Calculated properties

- N2 O3 Ti3 (space group Cmcm): r2SCAN total magnetic moment per formula unit 0.00 μB
- S2 Se4 V3 (space group P3̄m1): HSE06+D3(BJ) (remark: another spin order may be lower) net moment 3.12 μB/formula unit
- Cr3Ir4O14 (space group Pnnm): r2SCAN+U (remark: the magnetic order is undecided) total magnetic moment 0.00 μB per formula unit
- F4 Ga2 Te1 (space group P2₁/c): r2SCAN total spin moment per formula unit 0.00 μB
- Ga2 Gd9 Zn1 (space group Cmmm): optPBE-vdW (remark: another spin order may be lower) net magnetic moment 66.74 μB per formula unit
- Au2 Ni7 (space group P6̄2m): SCAN+rVV10 (remark: another spin order may be lower) total magnetic moment per formula unit 5.21 μB
- Ge1 Mn1 Te4 (space group P2/m): r2SCAN+rVV10 magnetic moment 2.85 μB/formula unit
- Ag1 Nd1 Sn1 (space group P6₃mc): PBEsol+U+SOC (remark: other calculations of this phase find no net moment) total magnetic moment 2.99 μB per formula unit
- Bi1 Na1 O3 (space group C2/m): r2SCAN+rVV10 total magnetic moment 0.00 μB per formula unit
- C2 O7 Ti2 (space group P1̄): r2SCAN+rVV10 net moment 0.00 μB/formula unit
- Co1 Mn1 S1 (space group P4₂/mmc): PBEsol (remark: another spin order may be lower) magnetic moment 4.57 μB per formula unit
- Co2 Fe1 Zn1 (space group Fm3̄m): WC total spin moment per formula unit 4.88 μB
- Ca6 Co1 Ni1 O12 Ti2 (space group R32): PBEsol (remark: another spin order may be lower) net magnetic moment 5.00 μB per formula unit
- La1 O3 Ti1 (space group R3̄c): r2SCAN+U total spin moment 0.00 μB per formula unit
- Ge7 P16 Sn1 (space group Pm): r2SCAN total magnetic moment per formula unit 0.00 μB
- Al2 Ca3 Ge2 O12 Sr1 (space group R3m): r2SCAN+rVV10 net magnetic moment 0.6 μB per formula unit